Calculations on tetragonal KLa5Te8 (I-4, #82) with r2SCAN+rVV10 yield an E_above_hull of 0.0 meV per atom, an atomisation energy per atom of 4.86 eV/atom, a ρ_calc of 6.32 g/cc and a formation energy per atom including spin-orbit coupling of -1.842 eV/atom. Calculations on monoclinic NiP2S6 (C2, #5) with r2SCAN+rVV10 yield a C46 of -0.6 GPa.